Simulation summary

compound & space group & method & result \\
\hline
MgTaRh2 & I4/mmm & PET-OMAD-S (machine-learned potential) & unit cell volume (8 atoms) 119.9 Å³ \\
Y5P4Sb & R-3m & PBEsol & unit cell volume (hexagonal axes) 695.1 Å³; number of atoms in the cell 30 \\